We ran r2SCAN on Y5Ge4 (Cmce) and found that its superconducting gap parameter Δ is 0.15 meV, its relative spread of SC gap values is 100 %, its London magnetic penetration depth is 110 nm, its coherence length is 310 nm, its γ (with electron-phonon mass enhancement) is 13 mJ/(K² mol of formula units) and its total DOS at the Fermi level (both spins) is 0.40 per eV per atom.

When tetragonal BeAgCl4 (I-4) is calculated with r2SCAN+rVV10, the conduction-band density-of-states effective mass is 5.2 mₑ, the electron effective density of states (Nc) at 300 K is 3e+20 cm^-3, the separation between the lowest conduction band and the next one of the same spin is 4.27 eV, the m_h is 7.1 mₑ, the DOS effective mass m*_DOS (holes) is 7.4 mₑ and the valence band effective density of states N_v at 300 K is 5.1e+20 cm^-3.

When the (001) surface of PdH2S4 (C2/m) is calculated with r2SCAN+rVV10, the surface ionisation energy is 4.96 eV.

We ran r2SCAN on tetragonal Zn7CuLa2 (P-4m2) and found that its R(450 nm) is 60 %, its R(550 nm) is 60 %, its R(633 nm) is 62 % and its R(650 nm) is 63 %.

When VAsTe (Immm) is calculated with r2SCAN, the electron occupation of the 3d subshell per vanadium atom is 3.9, the occupied V 3d band center relative to the Fermi level is -1.94 eV, the electron occupation of the 4s subshell per arsenic atom is 1.8, the occupied As 4s band center relative to the Fermi level is -10.87 eV, the electron occupation of the 4p subshell per arsenic atom is 3.5 and the occupied As 4p band center relative to the Fermi level is -3.65 eV.

When antisite aluminum on the sulfur sublattice in rhombohedral magnesium thioaluminate (R-3m) (Wyck. 6c, x/a = 0, y/b = 0, z/c = 0.12) is calculated with r2SCAN+rVV10 with HSE06 band edges, the (1-/3-) level relative to the valence band maximum is 2.66 eV and the (1-/3-) level's depth below the conduction band minimum is 0.32 eV.

We ran HSE06+SOC on holes in GaAs (P42/mnm) and found that its (S²σ/τ)_max at T = 300 K subject to abs(S) ≥ 100 μV/K is 4.3 ×10¹⁰ W/(m K² s), its (S²σ/τ)_max at T = 600 K subject to abs(S) ≥ 100 μV/K is 14 ×10¹⁰ W/(m K² s) and its (S²σ/τ)_max at T = 900 K subject to abs(S) ≥ 100 μV/K is 37 ×10¹⁰ W/(m K² s).

When the (001) surface of tetragonal vanadium monoxide (P4/nmm) (t_film = 4.5 Å) is calculated with HSE06, the net magnetization is 1.45 μ_B/atom.

We ran r2SCAN on tetragonal Al4Au3CuLa2 (P-4m2) and found that its shortest Au–Al distance is 2.55 Å, its shortest Cu–Al distance is 2.55 Å and its shortest La–Al distance is 3.37 Å.

When monoclinic Ga2InAg2 (C2/m) is calculated with r2SCAN, the bare conduction-electron plasma energy E_p is 7.19 eV, the minimum unscreened plasma energy over polarizations is 5.94 eV, the lowest bulk plasmon energy is 10.67 eV, the negative of the ratio of the real to the imaginary part of the permittivity at 633 nm is 0.79, the solar-weighted absorptance of an optically thick sample is 24 % and the VLT (10 nm film) is 16 %.

When a pair made of magnesium at the silicon position and arsenic at the silicon position in alpha-quartz silica is calculated with HSE06 (remark: the host may rearrange around As_Si–Mg_Si(+2); the host may rearrange around Mg_Si(+1); a lower state of Mg_Si(+1) may be missing), the complex binding energy (energy released on pairing) for Fermi energy at the valence band edge is 0.43 eV.

When orthorhombic AlPdCsF6 (Pnma) (temperature: 300 K) is calculated with r2SCAN, the phonon thermal conductivity is 1.2 W m-1 K-1, the monoisotopic lattice thermal conductivity is 1.2 W m-1 K-1, the phonon thermal conductivity for a grain size of 100 nm is 1.1 W m-1 K-1, the phonon thermal diffusivity is 0.53 mm²/s, the constant-volume heat capacity is 2.24 MJ/(m³ K) and the anharmonic phonon line width in % of frequency (heat-capacity-weighted average) is 5.2.

When Li on Mg's site in orthorhombic MgGeN2 (Pna21) (in the growth that favours it most) is calculated with r2SCAN with HSE06 band edges (remark: further charges may be stable), the ΔE_f(q = 0) with the Fermi energy at the VBM is 2.53 eV and the ΔE_f(q = -1) with the Fermi energy at the VBM is 3.56 eV.

When triclinic InPtNb3Hf (P1) is calculated with PET-MAD-S 1.6 (machine-learned potential), the VRH shear modulus G is 48.95 GPa, the Young's modulus (Voigt–Reuss–Hill average) is 132.6 GPa, the Poisson's ratio from the Hill-averaged bulk and shear moduli is 0.354, the longitudinal sound velocity v_l (polycrystalline) is 4.339 km/s, the transverse elastic wave velocity in the polycrystal is 2.062 km/s and the Debye temperature (elastic) is 261.4 K.

When tetragonal InNi6Te2 (I4mm) is calculated with r2SCAN, the atomic volume is 15.1 Å^3/atom.

We ran rSCAN on monoclinic BiIn2YTe4 (P2/m) and found that its theoretical band gap is 0.00 eV.

When monoclinic As2O2Cl6 (P21/c) is calculated with r2SCAN+rVV10, the atomic volume is 23.0 Å^3/atom.

When K4OF2 (Pbam) is calculated with r2SCAN, the E_above_hull is 32 meV/atom, the cohesive energy is 3.28 eV atom⁻¹ and the crystallographic density D_x is 2.42 g/cc.

We ran r2SCAN on Zr3Ti2Co3 (Cmcm) and found that its theoretical band gap is 0.00 eV.

When Zr3S4Se2 (Cm) is calculated with rVV10, the atomic volume is 24.1 Å^3/atom.

We ran r2SCAN+rVV10 with HSE06 band edges on interstitial sulfur in tetragonal Sr3Te2S (I4/mmm) (remark: further charges may be stable) and found that its (0/2-) level relative to the valence band maximum is 2.06 eV and its (0/2-) level's depth below the conduction band minimum is 0.44 eV.

When Heusler MnNi2Sb is calculated with r2SCAN, the reflectance trough wavelength is 620 nm and the reflectivity at the dip is 38 %.

We ran r2SCAN+rVV10 on rhombohedral PaCe3Tl3S8 (R-3m) and found that its largest sphere-integrated spin magnetisation is 1.00 μB.

When tetragonal InZnPd2 (P4/mmm) is calculated with r2SCAN, the reflectance trough wavelength is 480 nm and the reflectivity at the dip is 38 %.